Computed values

Pb$_{5}$CdTe$_{6}$ in No. 12 | r2SCAN+rVV10 | unit cell volume (Z = 2) 793.0 Å³ | volume per atom 33.04 Å³
In$_{2}$Al$_{2}$AsBi$_{3}$ in No. 156 | r²SCAN | conventional cell volume (8 atoms) 261.9 Å³ | volume per atom 32.73 Å³
Ca$_{3}$Ni$_{7}$Ge$_{2}$ in No. 166 | HSE06 | unit-cell volume (hexagonal axes, 36 atoms) 548.4 Å³ | volume per atom 15.23 Å³
NaAgCdSiO$_{4}$ in No. 82 | SevenNet-l3i5 (machine-learned potential) | conventional cell volume (16 atoms) 230.5 Å³
TiIrS$_{4}$ in No. 10 | r2SCAN+rVV10 | cell volume V (Z = 1) 109.2 Å³ | volume per atom 18.20 Å³
Sc$_{4}$PdAg$_{2}$Ga in No. 166 | r2SCAN-L | cell volume V (hexagonal axes) 460.9 Å³ | number of atoms in the cell 24
Mn$_{2}$FeAl in No. 123 | MACE-MPA-0 (machine-learned potential) (remark: doubtful: it relaxed to a cell whose proportions differ from the given one's by over 8%) | unit-cell volume (4 atoms) 49.45 Å³
niobium arsenide (NbAs) in No. 109 | LDA | unit-cell volume (Z = 4) 134.3 Å³
Na2SnBrI3 in I4mm | HSE06 | cell volume (Z = 2) 612.9 Å³
Ga$_{4}$AlP$_{2}$As$_{3}$ in No. 44 | r²SCAN | conventional cell volume 435.3 Å³ | number of atoms in the cell 20
Re$_{5}$Fe in No. 65 | PBEsol | unit cell volume (12 atoms) 166.6 Å³
NbTiAl$_{10}$ in No. 149 | PBEsol | cell volume V (12 atoms) 192.4 Å³ | volume per atom 16.03 Å³